Computed values

With r2SCAN, we obtain for LuPdAs (space group P-62m) an energy above the convex hull of 27 meV per atom, a crystal binding energy relative to isolated atoms of 5.00 eV atom⁻¹, a DOS at E_F of 0.11 per eV per atom, a band-structure Sommerfeld coefficient γ_band of 0.75 mJ/(mol K²) and a density ρ of 10.73 g/cm3.